DFT results

Q: What does PET-OMAD-S (machine-learned potential) give for orthorhombic Ca-Ir-Pd compound CaIrPd (space group Imma, no. 74)?
A: The volume per atom is 17.8 A^3/atom.

Task: estimate the r²SCAN result for orthorhombic zirconium rhodium oxide Zr3RhO (space group Cmcm, no. 63).
Answer: ρλ figure of merit along the worst transport axis 28.7 ×10⁻¹⁶ Ω m²

Q: What does HSE give for monoclinic RbPuO3Cl (space group P21/m, no. 11)?
A: The theoretical energy gap is 2.81 eV.

Q: What does r²SCAN give for KSn2(PO4)3 (space group R-3c)?
A: The stiffness matrix element C11 is 191 GPa, the stiffness matrix element C12 is 96.3 GPa, the stiffness matrix element C13 is 104 GPa, the stiffness matrix element C33 is 185 GPa, the stiffness matrix element C44 is 65.9 GPa and the stiffness matrix element C14 is -17.6 GPa.

Q: What does r2SCAN+rVV10 give for Zn (0001)/ZrC (001)?
A: The work of separation is 1.84 J m⁻², the work of adhesion (capped at twice the metal surface energy) is 1.15 J m⁻², the contact angle is 0 ° and the metal–substrate distance is 2.54 Å.

Q: What does LDA give for tetragonal yttrium tantalate (YTaO4) (space group I-4m2, no. 119)?
A: The min. optical phonon freq. at Γ (imag. as negative) is 49.72 cm-1, the mean electronic dielectric constant ε∞ is 4.528, the polarization-averaged long-wavelength refractive index is 2.128 and the birefringence (ne − no) is -0.110.

Task: estimate the r²SCAN result for orthorhombic lanthanum copper silicide La4CuSi3 (space group Pmm2, no. 25).
Answer: modulus of elasticity in shear 31.7 GPa, Young's modulus of elasticity 80.7 GPa, Poisson's ratio σ 0.27, calculated density 5.61 g/cc, B 59.4 GPa and universal elastic anisotropy index 0.54

Task: estimate the r²SCAN result for tetragonal calcium silver germanide CaAg2Ge2 (space group I4/mmm, no. 139).
Answer: electric field gradient Vzz at Ge 1.44 ×10²¹ V/m², ηQ(Ge) 0.00, Ge quadrupolar coupling constant CQ (absolute value) 6.84 MHz and position of the highest-frequency peak in the germanium NQR spectrum 1.14 MHz

Q: What does r2SCAN+rVV10 give for orthorhombic lanthanum praseodymium iodide LaPrI6 (space group Amm2, no. 38) (remark: 4f levels left out)?
A: The ΔE_hull is 1 meV atom⁻¹, the calculated density is 5.58 g/cc and the formation energy E_f calculated with spin–orbit coupling (SOC) is -1.700 eV per atom.

Task: estimate the HSE result for the (110) surface of tetragonal Ti-W-Ru compound Ti2WRu (space group P4/mmm, no. 123) (10.9 Å film).
Answer: workfunction 4.55 eV

Q: What does r²SCAN give for Sc4Ir2ZnGa (space group R-3m)?
A: The R(450 nm) is 37 %, the R(550 nm) is 31 %, the R(633 nm) is 41 % and the R(650 nm) is 44 %.

Q: What does r2SCAN+rVV10 give for orthorhombic calcium aluminum antimonide Ca5Al2Sb6 (space group Pbam, no. 55)?
A: The Sb a-axis RMS displacement at 298 K is 0.101 Å, the square root of the b-axis mean-square displacement of Sb at 298 K is 0.100 Å and the root mean square atomic displacement (Sb, ∥ c, 298 K) is 0.101 Å.

Q: What does PBEsol+DMFT give for D03 Fe3Ga (at 6 GPa)?
A: The long-time d-shell moment in the paramagnet (maximum over sites) is 2.312 μB and the max. d-shell μ_inst is 2.602 μB.

Task: estimate the r²SCAN result for chalcopyrite BeGeN2.
Answer: in-plane (ab) electron effective mass 0.42 mₑ and electron effective mass along c 0.32 mₑ

Task: estimate the r2SCAN+U result for the (001) surface of alpha-VO(TeO3) (O-terminated, with OTe beneath).
Answer: theoretical Eg(surface) 1.21 eV

Task: estimate the r²SCAN result for orthorhombic Ca-Ag-Al compound Ca2Ag2Al (space group Immm, no. 71).
Answer: stiffness matrix element C44 22.0 GPa, stiffness matrix element C55 17.8 GPa and stiffness matrix element C66 44.6 GPa

Task: estimate the r2SCAN+rVV10 result for orthorhombic K-Sr-Zn-Bi compound K2SrZnBi2 (space group Pmc21, no. 26).
Answer: electric field gradient Vzz at Sr 2.11 ×10²¹ V/m², ηQ(Sr) 0.09, Sr quadrupolar coupling constant CQ (absolute value) 15.5 MHz, position of the highest-frequency peak in the strontium NQR spectrum 2.59 MHz, electric field gradient Vzz at Zn 2.06 ×10²¹ V/m² and ηQ(Zn) 0.85

Task: estimate the r²SCAN result for TiNb2Zn (space group P4mm).
Answer: volume per atom 16.8 A^3/atom

Q: What does GGA-PBEsol give for Mg3LaHf2 (space group P4/mmm)?
A: The formation energy from the elements is 0.13 eV per atom.

Task: estimate the revPBE+D3 result for Rh2FeSn (space group I4/mmm).
Answer: cell length a 4.085 Å and cell parameter along the c axis 6.997 Å
When Rh2FeSn (I4/mmm) is measured, a = 4.15, c = 6.912 Å (tetragonally distorted Heusler, 293 K).

Q: What does r²SCAN give for orthorhombic Ti3Sn (at 12 GPa)?
A: The electronic DOS in a window of about ±0.2 eV centered on the Fermi energy is 0.772 states/eV per atom.

Q: What does rVV10 give for C15 LaRh2?
A: The formation energy from the elements is -0.69 eV per atom.

Q: What does r²SCAN give for orthorhombic titanium aluminum germanide TiAlGe (space group Cmcm, no. 63)?
A: The Im ε_inter at ħω = 0.5 eV is 35, the Im ε_inter at ħω = 0.75 eV is 25, the Im ε_inter at ħω = 1 eV is 21, the Im ε_inter at ħω = 1.25 eV is 22, the Im ε_inter at ħω = 1.5 eV is 24 and the Im ε_inter at ħω = 2 eV is 26.

Task: estimate the r2SCAN+rVV10 result for Na8As2Te (space group Immm).
Answer: mean Bader basin volume V_Bader of Na 10.9 Å^3, mean Bader basin volume V_Bader of As 58.9 Å^3 and mean Bader basin volume V_Bader of Te 63.5 Å^3